Within r2SCAN+U, YMnCrO6 in P-31c is found to have a total magnetic moment per atom of 0.44 μ_B/atom.

tetragonal BaWO₄ (at a temperature of 300 K) was studied in r²SCAN, where its lattice contribution to the thermal conductivity along a within one grain of size 100 nm equals 2.0 W/m·K, its lattice contribution to the thermal conductivity along b within one grain of size 100 nm equals 2.0 W/m·K and its intragrain lattice thermal conductivity along c for a grain size of 100 nm equals 1.7 W/m·K.

NbTeBr₃ in P2/c was studied in r2SCAN+rVV10, where its elastic tensor component C46 equals -0.8 GPa.

Within r²SCAN, Na₂PtCuSn₂ in P2₁/m is found to have a total magnetic moment per atom of 0.00 μ_B/atom.

Within HSE06, CoBe₄Ga in F-43m is found to have a calculated minimum direct band gap of 1.02 eV and a calculated Eg (with SOC) of 0.11 eV.

Within PBEsol, La₂Se₃ in R-3c is found to have a frequency of the lowest Γ-point optical mode (negative values denote imaginary frequencies) of 44.10 cm-1, a ⟨ε∞⟩ of 6.917, an orientationally averaged refractive index in the long-wavelength limit of 2.630 and a refractive index difference ne − no of -0.037.

Within r2SCAN+rVV10 with HSE06 band edges, P63/mmc MoS2(0001) on R-3c Ga2O3(0001) is found to have a valence band offset Ev(MoS₂) − Ev(Ga₂O₃) of 1.49 eV and a conduction band offset Ec(MoS₂) − Ec(Ga₂O₃) of -1.70 eV.

Lu3AsSeS in Imm2 was studied in r2SCAN+rVV10, where its variation of reflectance R with polarisation at 633 nm equals 7 points and its color coordinate difference a* − b* equals 38.

Within HSE06+SOC, electrons in TeSO4 in Ima2 is found to have a Seebeck coefficient α for a doping density of 1e+18/cm³ at 600 K of -691 uV/K, a Seebeck coefficient α for a doping density of 1e+19/cm³ at 600 K of -493 uV/K, a Seebeck coefficient α for a doping density of 1e+20/cm³ at 600 K of -296 uV/K and a Seebeck coefficient α for a doping density of 1e+21/cm³ at 600 K of -113 uV/K.

SrPdAu₂Ge in Imm2 was studied in r²SCAN, where its Fermi-level DOS projected onto Sr 4d orbitals (per eV per Sr atom) equals 0.33, its Fermi-level DOS projected onto Pd 4d orbitals (per eV per Pd atom) equals 0.30, its Fermi-level DOS projected onto Au 5d orbitals (per eV per Au atom) equals 0.11, its Fermi-level DOS projected onto Ge 4s orbitals (per eV per Ge atom) equals 0.057 and its Fermi-level DOS projected onto Ge 4p orbitals (per eV per Ge atom) equals 0.63.

Within r²SCAN, GdCuSnSe₃ in Cmcm is found to have a modulus of the copper nuclear quadrupole coupling e²Qq/h of 4.98 MHz, a highest ν_NQR(Cu) of 2.49 MHz, an EFG Vzz (Sn) of -3.94 ×10²¹ V/m² and a quadrupole asymmetry parameter for tin of 0.09.

Within r²SCAN, a neutral Mg-site vacancy in Mg₃V₂O₈ in Cmce (Wyckoff 4a, (x, y, z) = (0, 0, 0), Mg-rich chemical potentials) is found to have a net moment change of 0.0 Bohr magnetons.

Within LDA, Cr₃N₂ in R-3m is found to have a total magnetic moment per atom of 0.34 μ_B/atom.

MnSn2S4 in Imma was studied in r²SCAN, where its Fermi-level density of states g(EF) in the presence of SOC equals 0.35 per eV per atom.

A neutral Cu antisite on the Ag site in AgCuZn₂ in I-4m2 (36 atoms per supercell, pure elements as reference) was studied in LDA (remark: doubtful: it includes the strain energy of another functional's geometry), where its E_form equals 0.08 eV.

Ca2AgSbO6 in P21/m was studied in r²SCAN, where its E_above_hull equals 51 meV per atom, its E_coh equals 4.62 eV per atom, its crystallographic density Dx equals 5.27 g/cm^3 and its SOC-corrected formation energy equals -1.955 eV per atom.